Q: What does DFT-r2SCAN give for Al8 Mn5 in I-43m, no. 217?
A: The maximum local moment m_max is 3.21 Bohr magnetons, the saturation magnetic polarisation J_s is 0.00 T, the absolute DOS spin polarization at E_F is 0.00 % and the min(E_non-FM) − E_FM is -56 meV per magnetic atom.

Task: estimate the DFT-r2SCAN result for Co1 Fe1 Ge2 La4 N6 Ti2 in P-4m2, no. 115 (remark: the magnetic order is undecided).
Answer: maximum local moment m_max 2.45 Bohr magnetons, saturation magnetic polarisation J_s 0.04 T and absolute DOS spin polarization at E_F 18 %

Task: estimate the r2SCAN+U result for Cu4 O9 P2 in Pnma, no. 62 (remark: the magnetic order is undecided).
Answer: maximum local moment m_max 0.73 Bohr magnetons, saturation magnetic polarisation J_s 0.07 T and min(E_non-FM) − E_FM -9 meV per magnetic atom

Q: What does r2SCAN+U give for Cu3 O2 in Cmmm, no. 65?
A: The maximum local moment m_max is 0.65 Bohr magnetons, the saturation magnetic polarisation J_s is 0.00 T and the min(E_non-FM) − E_FM is -22 meV per magnetic atom.

Q: What does r2SCAN+U give for CsBa2NiO4 in P4/mbm (remark: the magnetic order is undecided)?
A: The maximum local moment m_max is 0.93 Bohr magnetons, the saturation magnetic polarisation J_s is 0.00 T and the min(E_non-FM) − E_FM is 0.0 meV per magnetic atom.

Task: estimate the r2SCAN+rVV10 result for Fe1 Ru1 Sc2 Te6 in Pm, no. 6 (remark: the magnetic order is undecided).
Answer: maximum local moment m_max 3.33 Bohr magnetons, saturation magnetic polarisation J_s 0.01 T, absolute DOS spin polarization at E_F 13 % and min(E_non-FM) − E_FM -14 meV per magnetic atom

Q: What does r2SCAN+U give for Cu2VO3 in Amm2?
A: The maximum local moment m_max is 1.37 Bohr magnetons, the saturation magnetic polarisation J_s is 0.18 T, the absolute DOS spin polarization at E_F is 93 % and the min(E_non-FM) − E_FM is 11 meV per magnetic atom.

Q: What does DFT-r2SCAN give for Ba3 Co2 N4 Yb2 in Pccn, no. 56?
A: The maximum local moment m_max is 1.56 Bohr magnetons, the saturation magnetic polarisation J_s is 0.00 T, the absolute DOS spin polarization at E_F is 0.00 % and the min(E_non-FM) − E_FM is -16 meV per magnetic atom.